Simulation summary

r2SCAN+rVV10 gives rhombohedral K₃Pu₃S₈Sn in No. 166 a Pu local moment of 4.64 μB and a Sn local moment of 0.03 μB.

r2SCAN+rVV10 predicts that PdVSe4 in Cm has a V local moment of 1.16 μB.

r²SCAN predicts that tetragonal Fe₂GeMn in No. 123 has a Fe local moment of 2.48 μB, a Mn local moment of 2.84 μB and a Ge local moment of -0.19 μB.

r²SCAN gives cubic PdSe₈V₄ in No. 216 a Pd local moment of 0.14 μB and a V local moment of 1.58 μB.